DFT results

When Br3 Cs1 Pb1 [#63] is calculated with HSE06 hybrid DFT, the unit cell volume is 798.3 Å³ and the number of formula units Z is 4.

We ran BLYP on C2 Na2 Pd1 [#164] and found that its unit-cell volume (5 atoms) is 95.87 Å³.

When WMoCo2 [Cmmm] is calculated with r2SCAN meta-GGA, the volume of the conventional unit cell is 102.1 Å³ and the number of atoms in the cell is 8.

When C1 Hf2 Se1 [#160] is calculated with HSE03, the cell volume V (hexagonal axes, Z = 3) is 189.3 Å³.

When SnHgSe2 [P4/mmm] is calculated with r2SCAN meta-GGA, the unit-cell volume (4 atoms) is 100.9 Å³.

When beta-Ti6Sn5 is calculated with r2SCAN+rVV10, the cell volume is 419.5 Å³ and the number of formula units Z is 2.

When Mg1 O2 [#58] is calculated with PET-MAD-S 1.6 (machine-learned potential), the volume of the conventional unit cell (Z = 2) is 57.46 Å³.

We ran DFT (PBEsol) on Ni2Co5CuAl8 [Amm2] and found that its unit cell volume is 370.8 Å³, its number of formula units Z is 2 and its volume per atom is 11.59 Å³.

When FeIn2S4 [Fd-3m] is calculated with DFT (PBEsol), the unit cell volume is 1158 Å³, the number of formula units Z is 8 and the volume per atom is 20.67 Å³.

When F1 P1 Sr1 Zn1 [#129] is calculated with DFT (PBE), the volume of the unit cell (8 atoms) is 148.4 Å³ and the volume per atom is 18.55 Å³.

We ran GFN1-xTB (tight binding) on GeSi2 [Cm] and found that its unit cell volume (24 atoms) is 546.7 Å³.

When TiCo4Al [F-43m] is calculated with MACE-MPA-0 (machine-learned potential), the unit cell volume is 291.6 Å³ and the number of atoms in the cell is 24.